{"compound": "(1 1 2) Zr3HfO8 surface", "space_group": "P-1", "system": "outermost layer 2 O, subsurface 2 O and 2 O", "method": "DFT (r2SCAN)", "surface energy per unit area [J m⁻²]": 1.19}
{"compound": "Zn2Si2As3P", "space_group": "C2", "system": "Li on Zn's site", "method": "hybrid DFT (HSE06)", "charge-state transition level (0/-1) referenced to the VBM [eV]": 0.03, "charge-state transition level (0/-1) under the CBM [eV]": 1.76}
{"compound": "BaRuP", "space_group": "P4/nmm", "method": "AM05", "remark": "without LO-TO splitting", "maximum zone-center phonon frequency (no LO-TO splitting) [cm⁻¹]": 371}
{"compound": "In2Ag8Sc", "space_group": "C2/m", "method": "DFT (r2SCAN)", "zz component of the Sc electric-field-gradient tensor in its principal axis system [×10²¹ V/m²]": -1.53, "ηQ(Sc)": 0.39, "absolute value of the nuclear quadrupole coupling constant of scandium [MHz]": 8.15, "highest nuclear quadrupole resonance frequency of scandium [MHz]": 1.72, "zz component of the In electric-field-gradient tensor in its principal axis system [×10²¹ V/m²]": 2.34, "ηQ(In)": 0.94}